First-principles data

Within r²SCAN+rVV10, Ba2 Ge1 Pd1 (R3m, #160) is found to have a cohesion energy of 3.89 eV atom⁻¹ and a theoretical density of 4.90 g cm⁻³. Within r2SCAN, La5 Sc1 Y4 (P4/mmm, #123) is found to have a cohesion energy of 3.98 eV atom⁻¹ and a theoretical density of 5.22 g cm⁻³.